DFT results

- H6NO6P2V in Cmc21, no. 36: r2SCAN+U+rVV10 and HSE06 highest polar longitudinal frequency 3537 cm-1
- Cl6FeIr in P-31c, no. 163: r2SCAN with spin–orbit coupling orbital moments (spins along c, Fe) 0.059 μB, orbital moments (spins along c, Ir) 0.030 μB, orbital moments (spins along [1 −1 0], Fe) 0.084 μB, orbital moments (spins along [1 −1 0], Ir) 0.016 μB, orbital moments (spins along [1 −1 0], Cl) 0.004 μB
- Sr7Ni in C2/c: r2SCAN magnetisation 0.014 T, spin polarisation at Fermi level -6 %
- Ge2Sb2Se5 in P-3m1, no. 164, neutral Ge vacancy (V_Ge), Ge-rich: r2SCAN+rVV10 defect formation energy -0.18 eV
- HO4Rb3Se in P-43m, no. 215: MACE-MPA-0 (machine-learned potential) bulk modulus 30 GPa
- O3RaSr2 in P-3m1, no. 164: r2SCAN shifted to the HSE06 gap refractive index at long wavelengths 1.89, electronic permittivity 3.56, refractive index at 589 nm 1.93, birefringence at long wavelengths 0.002, birefringence at 589 nm 0.001, Abbe number 31
- C14H8BrFe2NO6S2 in P-1: r2SCAN+rVV10 mean Bader charge (N) -1.26 e, mean Bader charge (H) 0.08 e, mean Bader charge (Fe) 0.80 e, mean Bader charge (C) 0.50 e, mean Bader charge (O) -1.20 e, mean Bader charge (S) -0.30 e
- Ni9RuTi2 in P4/mmm, no. 123: r2SCAN with spin–orbit coupling magnetic anisotropy constant 0.97 MJ/m³, magnetic anisotropy energy 0.42 meV per magnetic atom
- Br6CsMgU in P-31c, no. 163: r2SCAN+U nearest neighbours (Mg–Br) 2.70 Å, nearest neighbours (U–Br) 2.93 Å, nearest neighbours (Cs–Br) 3.65 Å
- Ag2CuPt in Pmm2, no. 25: r2SCAN mean interband ε2 from 800 to 2500 nm 29
- CrFeNbTa in P4mm, no. 99: r2SCAN (remark: metallic, and in good metals electrons carry most of the heat) bulk over shear modulus 2.66, longitudinal sound speed 5.19 km/s, transverse sound speed 2.60 km/s, mean sound speed 2.92 km/s, Debye temperature 355 K, minimum lattice thermal conductivity 0.97 W/(m K)
- BrCa2N in R-3m, no. 166, neutral Ca vacancy (V_Ca), 28-atom cell, from the pure elements: PET-OMat-S (machine-learned potential) defect formation energy 4.92 eV
- MgMn5Ti(PO4)6 in P1: r2SCAN+U shifted to the HSE06 gap calculated onset above band gap 0.55 eV, onset of direct absorption at 10 per μm 2.62 eV, direct absorption at 589 nm 0.00 per μm, efficiency of an ideal solar cell 0.5 μm thick by direct absorption 6.3 %
- LaSe2 in P4/nmm: r2SCAN+rVV10 absorption of a small sphere in water (400 to 700 nm) 19 μm²/μm³, absorption of a small sphere in water (700 to 1350 nm) 10 μm²/μm³
- MnO3Zn in Pnma, no. 62: r2SCAN+U Neel temperature 68 K, mean field temperature 88 K, Curie Weiss temperature 36 K, magnon bandwidth 24 meV, fastest magnon speed 4.5 km/s, slowest magnon speed 2.6 km/s [experiment: MnO3Zn (high-pressure phase): Néel temperature 18 K, Curie-Weiss temperature 6 K]
- AlGa8Zn5 in I-4, no. 82: r2SCAN calculated band gap 0.00 eV
- Ca5In2Sb6 in Pbam, no. 55, at 300 K: r2SCAN+rVV10 cubic forces at classical thermal displacements percent of harmonic 21, four phonon percent of heat carrying phonons scattering 9, tunnelling percent of conductivity 12
- La8RhIr5 in I-4: r2SCAN bulk modulus 70 GPa
- SnGeTe2 in Pm, Sn migration by the vacancy mechanism, charge: 2, path: the easiest that leads in all three directions: r2SCAN+rVV10 on a learned potential's paths migration barrier in all three directions by its own sites alone 1.91 eV
- P3221 CaIr2P2(10-10) on P42/mnm SnO2(110): r2SCAN+rVV10 work of separation 1.77 J/m², shortest distance across 2.21 Å, interface dipole -2.43 eV
- V6PdSb in Pm-3: r2SCAN nearest neighbours (V–V) 2.40 Å, nearest neighbours (V–Pd) 2.73 Å, nearest neighbours (V–Sb) 2.75 Å
- NaS2Sm in R-3m, no. 166: r2SCAN mean phonon frequency (Na) 145 cm-1, mean phonon frequency (Sm) 110 cm-1, mean phonon frequency (S) 218 cm-1
- CoHfPdZn in F-43m, no. 216: r2SCAN mean Bader basin volume (Hf) 12.9 Å³, mean Bader basin volume (Co) 14.8 Å³, mean Bader basin volume (Pd) 19.1 Å³, mean Bader basin volume (Zn) 13.0 Å³
- Pd5Se2Sn in I4/mmm, no. 139, +1.5% biaxial strain in the (001) plane: r2SCAN+D3(BJ)-ATM density of states within about 0.2 eV of the Fermi level 0.476 states/eV per atom, energy relative to the unstrained cell 2.360 meV/atom, mean in-plane stress, positive in tension 1.243 GPa
- Ca2FeO3Br in P4/nmm: r2SCAN+U+rVV10 distance to the next valence band of its spin 0.00 eV
- Cl6KTcTl in P-31c, no. 163: r2SCAN with spin–orbit coupling orbital moments (spins along c, Cl) 0.003 μB, orbital moments (spins along [1 −1 0], Cl) 0.003 μB
- O4SnW in C2/c, no. 15: r2SCAN+rVV10 density 7.10 g/cm³, energy above competing phases 87 meV/atom, cohesive energy 5.86 eV/atom
- AlInTe4Zn in I-4, no. 82: r2SCAN+rVV10 hole mass (in the ab plane) 0.54 m_e, hole mass (along c) 0.62 m_e
- Ni3Sn4 in C2/m, no. 12, at 5 GPa: r2SCAN longest distance from Ni to its first shell of neighbours 2.707 Å, change in volume -3.969 %
- AlPt2SnSr in P4/nmm, no. 129: r2SCAN states at the Fermi level 0.57 per eV per atom
- Cu2O in Pn-3m, no. 224, Fe diffusing interstitially, cuprite, q = +1, unpaired electrons: 3: r2SCAN (remark: The search reached its limit of time before it had tried every likely hop, so a lower path is likelier than usual; The lowest form's or the saddle's largest moves, in the smaller cell and then in HSE06, add up to over 0.8 Å, so HSE06's value is less sure) migration barrier (in all three dimensions) 0.67 eV
- DyNi2B2 in C2/c: r2SCAN quadrupole coupling size (B) 0.816 MHz, highest NQR line (B) 0.430 MHz